Ba4Bi2S in I4/mmm; r2SCAN+rVV10; electron mass (in the ab plane): 0.28 m_e; electron mass (along c): 1.6 m_e
monoclinic Li₂PbSiSeS₃ in No. 8; r2SCAN; electron mass (at 20° from the normal to the ab plane): 0.32 m_e; electron mass (along b): 0.48 m_e; electron mass (at 20° from a): 1.1 m_e
monoclinic RbNaBeBr₄ in No. 11; r2SCAN+rVV10; electron mass (at 17° from c): 0.33 m_e; electron mass (at 17° from the normal to the bc plane): 0.35 m_e; electron mass (along b): 0.36 m_e
rhombohedral La₂CdGeO₆ in No. 148; r2SCAN; electron mass (in the ab plane): 0.60 m_e; electron mass (along c): 0.48 m_e
monoclinic YAg₂BiS₄ in No. 10; r2SCAN; electron mass (along b): 0.17 m_e; electron mass (at 7° from [10−1]): 0.33 m_e; electron mass (at 4° from [101]): 0.44 m_e
orthorhombic OsOF₃ in No. 63; r2SCAN+rVV10; electron mass (along c): 0.23 m_e; electron mass (along b): 2.3 m_e
rhombohedral LiCdTeI in No. 160; r2SCAN+rVV10; electron mass (in the ab plane): 0.14 m_e; electron mass (along c): 0.34 m_e
orthorhombic BaCeAgSeS₂ in No. 63; r2SCAN+rVV10; electron mass (along a): 0.85 m_e; electron mass (along b): 1.6 m_e; electron mass (along c): 1.7 m_e
orthorhombic CsRbPdS₂ in No. 44; r2SCAN+rVV10; electron mass (along a): 0.75 m_e; electron mass (along b): 1.3 m_e; electron mass (along c): 8.1 m_e
rhombohedral CuScS₂ in No. 160; r2SCAN; electron mass (in the ab plane): 0.65 m_e; electron mass (along c): 1.7 m_e
tetragonal Rb₂PtCl₄ in No. 123; r2SCAN+rVV10; electron mass (in the ab plane): 0.69 m_e; electron mass (along c): 7.8 m_e
smithite (AgAsS₂); r2SCAN; electron mass (at 2° from c): 1.1 m_e; electron mass (at 2° from the normal to the bc plane): 1.9 m_e; electron mass (along b): 2.2 m_e